Computed values

compound, symmetry, theory, result
Ba4LaNb3O15Ti, "P3m1, no. 156", r2SCAN, ab-plane effective electron mass 1.3 mₑ
lithium cerium neptunium sulfide (Li4CeNp3S8), "R-3m, no. 166", r2SCAN, ab-plane effective electron mass 0.38 mₑ; electron effective mass along [001] 0.61 mₑ
cesium lithium silver chloride (CsLiAg2Cl4), "I-42m, no. 121", r²SCAN+rVV10, ab-plane effective electron mass 0.36 mₑ; electron effective mass along [001] 0.59 mₑ
C10H12Br4CuN2, "C2/c, no. 15", r²SCAN+rVV10, CB effective mass m_e* at 2° from the a* direction 20 mₑ; electron effective mass along b 29 mₑ
Rb2Nd2PaS6, C2/m, r²SCAN+rVV10, effective mass m_n* for electrons 18° away from [101] 1.1 mₑ; electron effective mass along b 1.3 mₑ; effective mass m_n* for electrons 11° away from [10−1] 1.6 mₑ
InNb2F11, Ibam, r2SCAN, electron effective mass along a 2.3 mₑ; electron effective mass along b 3.6 mₑ
sodium cerium sulfide (Na5CeS4), "Immm, no. 71", r²SCAN+rVV10, electron effective mass along a 6.9 mₑ; electron effective mass along b 19 mₑ
potassium bismuth indium oxide (K2BiInO4), "P2/m, no. 10", r2SCAN, electron effective mass along b 0.42 mₑ; effective mass m_n* for electrons 2° away from the a axis 0.45 mₑ; electron effective mass at 2° from c* 1.6 mₑ
Ce2N2PuSb2, "C2/m, no. 12", r2SCAN, electron effective mass along b 5.4 mₑ; effective electron mass at 16° to the c direction 8.6 mₑ; CB effective mass m_e* at 16° from the a* direction 27 mₑ
rubidium manganese fluoride (RbMnF4), "P21/c, no. 14", r²SCAN+U, electron effective mass along b 5.8 mₑ; electron effective mass along [001] 7.5 mₑ; m_e* (⊥ bc) 23 mₑ
GdO2STb, "P3m1, no. 156", r2SCAN, ab-plane effective electron mass 0.83 mₑ; electron effective mass along [001] 1.0 mₑ
BrF2Tl, "C2/m, no. 12", r²SCAN+rVV10, effective mass m_n* for electrons 3° away from [101] 0.26 mₑ; electron effective mass along b 0.41 mₑ; effective mass m_n* for electrons 9° away from [10−1] 0.72 mₑ
calcium platinum oxide (Ca2Pt3O8), "R-3m, no. 166", r2SCAN, ab-plane effective electron mass 1.8 mₑ; electron effective mass along [001] 1.6 mₑ
Sr2Al2SiO7, P21, r2SCAN, effective electron mass at 4° to the c direction 0.43 mₑ; electron effective mass along b 0.44 mₑ; CB effective mass m_e* at 4° from the a* direction 0.48 mₑ
Cs2SrUSe4, P2/m, r²SCAN+rVV10, electron effective mass along b 2.8 mₑ; electron effective mass along [001] 13 mₑ
HgZnS2, P-4m2, r2SCAN, ab-plane effective electron mass 0.12 mₑ; electron effective mass along [001] 0.14 mₑ
LaSF, P63/mmc, r2SCAN, ab-plane effective electron mass 0.59 mₑ; electron effective mass along [001] 0.42 mₑ
silver palladium scandium oxide (Ag3PdSc3O8), "C2/m, no. 12", r2SCAN, electron effective mass along b 0.94 mₑ; effective mass m_n* for electrons 6° away from the a axis 1.4 mₑ; electron effective mass at 6° from c* 4.5 mₑ
Cs5F3H2, "C2/m, no. 12", r²SCAN+rVV10, electron effective mass along b 0.48 mₑ; effective mass m_n* for electrons 5° away from the a axis 0.87 mₑ; electron effective mass at 5° from c* 3.0 mₑ
α-indium iodate, -, r2SCAN, ab-plane effective electron mass 1.4 mₑ; electron effective mass along [001] 1.4 mₑ
Ca2NF, R3m, r2SCAN, ab-plane effective electron mass 0.42 mₑ; electron effective mass along [001] 0.54 mₑ
dysprosium(III) selenide, "Pnma, no. 62", r2SCAN, electron effective mass along b 0.35 mₑ; electron effective mass along [001] 0.45 mₑ; electron effective mass along a 0.52 mₑ
C10H12BrNO3S, "P21, no. 4", r²SCAN+rVV10, electron effective mass along b 5.6 mₑ; electron effective mass along a 22 mₑ
technetium dibromide, "C2/m, no. 12", r²SCAN+rVV10, electron effective mass along b 0.43 mₑ; CB effective mass m_e* at 8° from the a* direction 0.89 mₑ; effective electron mass at 8° to the c direction 1.5 mₑ